crystal  symmetry  system  method  V/N [A^3/atom]
ZnRhF5  C2/c  -  r2SCAN meta-GGA  13
GaAl2P2As  P3m1  at 1.5 GPa  PET-OMat-S (machine-learned potential)  21